Calculated properties

crystal & space group & case & theory & remark & result \\
\hline
triclinic C$_5$H$_9$NO$_6$S & P-1 & - & rVV10 & doubtful & m$_h$* (harmonic average over directions) 5.013 mₑ \\
NbGe2 on ZnO(10-10) & - & - & r²SCAN & - & interface energy per unit area 0.86 J m-2 \\
tetragonal Fe$_2$CoIr$_5$ & I4/mmm & - & r²SCAN & - & DOS at the Fermi level 0.92 per eV per atom \\
cinnabar cadmium telluride & - & +2.4% biaxial strain in the (10-10) plane & PET-MAD-S 1.6 (machine-learned potential) & - & strain energy 7.601 meV atom⁻¹; avg. in-plane stress (+ = tension) 1.576 GPa \\
rhombohedral VSb$_2$S$_6$ & R3 & - & rev-vdW-DF2 & - & calculated E$_g$ 0.00 eV \\
trigonal WReS$_3$Te & P3m1 & +3.38% shear strain between [0001] and [1-100] & r²SCAN+D3(BJ) & - & mean density of states in a window of roughly ±0.2 eV centred on E$_F$ 0.383 states/eV per atom; strain energy 0.942 meV atom⁻¹; shear stress 0.433 GPa \\
monoclinic Na$_2$Pb$_3$Te$_4$ & C2/m & - & r²SCAN+rVV10 & - & first-neighbor distance r(Pb–Te) 3.00 Å; first-neighbor distance r(Na–Te) 3.03 Å \\
Fd-3m TiW(110) [bcc (110)] on P-4m2 CdZnTe2(100) [zincblende (110)] & - & - & r²SCAN+rVV10 with HSE06 band edges & this method failed a lab check: a barrier's change between two metals on one substrate & Schottky barrier Φ$_n$ 0.05 eV; Schottky barrier Φ$_p$ 1.48 eV \\
tetragonal Sr$_3$Co$_2$O$_4$Cl$_2$ & I4/mmm & - & r²SCAN & - & mean density of states in a window of roughly ±0.4 eV centred on E$_F$ 0.318 states/eV per atom; spin polarization ratio near the Fermi energy -68.85 %; maximum atom-resolved spin moment 2.230 μ_B \\
beta-cadmium diphosphide & P4$_3$2$_1$2 & point defect Ag$_{\mathrm{Cd}}$ & the study of a defect (r²SCAN, along one configuration coordinate) & - & FWHM of the defect emission band at 300 K 0.18 eV; total Huang-Rhys (HR) factor of the defect centre 3.4 \\
monoclinic Tl$_2$Cu$_2$MnTe$_4$ & C2/m & - & r²SCAN+rVV10 & - & μ$_{0M}$ 0.19 T; spin polarization of the density of states at the Fermi level 51 % \\
triclinic C$_4$H$_{12}$CuN$_8$ & P-1 & - & r²SCAN+rVV10 & - & H 1s electron count per atom (filled states) 0.6; hydrogen 1s band centre (filled states only, valence band top at zero) -5.93 eV \\
triclinic C$_{16}$H$_{18}$N$_4$O$_2$ & P-1 & - & HSE & - & calculated smallest direct gap 4.70 eV; calculated band gap including spin-orbit coupling 4.65 eV \\
Y2ScNi & Pnma & - & r²SCAN & - & L* 77; a* 0.00; b* coordinate in CIELAB colour space -2; C*$_{ab}$ 2 \\
rhombohedral KNa$_2$CrBr$_6$ & R3 & - & r²SCAN+U+rVV10 shifted to the HSE06 gap & - & energy at which direct absorption first reaches 1 per micrometre 3.35 eV; calculated absorption threshold measured from the band-gap energy 0.06 eV; energy at which direct absorption first reaches 10 per micrometre 3.57 eV; direct optical absorption coefficient α at λ = 589 nm 0.00 per μm; theoretical maximum power conversion efficiency of a 0.5 μm thick solar cell from direct absorption 2.0 % \\
tetragonal CsMgAs & P4/nmm & - & r²SCAN & - & frequency of the lowest Γ-point optical mode (negative values denote imaginary frequencies) 57.68 cm⁻¹; Tr(κ$_L$)/3 at 300 K 2.414 W/m·K; 300 K lattice thermal conductivity (LTC) transverse to the c axis 3.236 W/m·K; Tr(κ$_L$)/3 at 300 K with zero isotopic mass variance 2.449 W/m·K \\